Q: What does r2SCAN with the gap of HSE06, with independent particles give for KFeO2 [I-42d]?
A: The film's extinction coefficient k at 248 nm is 0.59 and the film's refractive index n at 248 nm is 2.58.